{"formula": "Au3 Nb1", "sg": "P4/mmm", "xc": "HSE06", "cell volume V (Z = 1) [Å³]": 69.65, "volume per atom [Å³]": 17.41}